In4NPAs2 (I-4) by PET-OMAD-S+D3(BJ) (machine-learned potential) => volume of the unit cell 369.3 Å³, number of formula units Z 2